DFT results

We ran r²SCAN on PaCmO4 (R-3m) and found that its in-plane (ab) hole effective mass is 8.5 m_e and its hole mass parallel to the c-axis is 32 m_e.
When a Nb3Si2(110) (P4/mbm)/KMgF3(110) (Pm-3m) junction is calculated with r2SCAN+rVV10, the shortest nearest-neighbour distance across the interface is 1.83 angstrom and the interfacial dipole shift is 1.34 eV.
When monoclinic VMnSi4 (C2/m) is calculated with r²SCAN, the magnitude of the Mn quadrupole coupling constant is 12.9 MHz and the highest ν_NQR(Mn) is 3.60 MHz.
When triclinic C13H13F3N2O4S (P-1) is calculated with r2SCAN+rVV10, the Vzz(S) is 3.08 ×10²¹ V/m², the EFG asymmetry parameter η at the S site is 0.11, the magnitude of the S quadrupole coupling constant is 5.18 MHz and the highest ν_NQR(S) is 2.59 MHz.
When monoclinic BaMn3O6 (C2/m) is calculated with r2SCAN+U, the free-carrier plasma frequency is 2.38 eV, the rms band velocity at the Fermi level is 4.40 ×10⁵ m/s, the product of resistivity and mean free path is 39.4 ×10⁻¹⁶ Ω m², the lowest plasma frequency ωp is 0.59 eV, the plasma frequency along the direction where it is highest is 3.80 eV and the product of resistivity and electron mean free path along the most favourable axis is 15.9 ×10⁻¹⁶ Ω m².
We ran r²SCAN on cubic Rb10SrSn12 (I-43m) (remark: without LO-TO splitting) and found that its highest Γ-point phonon frequency is 151 cm-1.
When tetragonal Pt9Cu2Zn (P4/mmm) is calculated with r²SCAN, the Re(ε) at 633 nm is -19 and the imaginary part of the dielectric function at 633 nm is 23.
We ran r2SCAN+rVV10 on non-crystalline Si–C–H (31 at.% Si, 38 at.% C and 31 at.% H, 2.325 g/cm3) (remark: a learned potential made the glass; this method failed its lab check; its conductivities tend to be low) and found that its diffuson thermal conductivity (Allen-Feldman) at room temperature is 0.992 W m-1 K-1 and its Dth at room temperature is 0.500 mm²/s.
When Ba3Mg7In4 (C2/m) is calculated with r²SCAN, the free-carrier plasma frequency is 2.86 eV, the rms band velocity at the Fermi level is 4.18 ×10⁵ m/s, the product of resistivity and mean free path is 26.8 ×10⁻¹⁶ Ω m², the lowest plasma frequency ωp is 2.44 eV, the plasma frequency along the direction where it is highest is 3.38 eV and the product of resistivity and electron mean free path along the most favourable axis is 19.0 ×10⁻¹⁶ Ω m².
We ran r2SCAN+U on monoclinic CuZn2TeO6 (P21/c) and found that its Te 5p PDOS per atom integrated over occupied states is 1.2, its centroid of the occupied Te 5p PDOS (E_VBM = 0) is -5.71 eV, its O 2p PDOS per atom integrated over occupied states is 5.2 and its centroid of the occupied O 2p PDOS (E_VBM = 0) is -2.89 eV.
We ran r2SCAN+rVV10 on an In(101) (I4/mmm)/FeNi(101) (P4/mmm) junction, coincidence cell 2 and found that its work of separation W_sep is 2.49 J/m², its shortest nearest-neighbour distance across the interface is 2.54 angstrom and its V_CPD is -1.02 eV.
Measurements on In2S3 (I41/amd) find a formation enthalpy of -85 kcal/mol (298 K). When In2S3 (R-3c) is calculated with HSE06, the heat of formation is -0.7 eV/atom.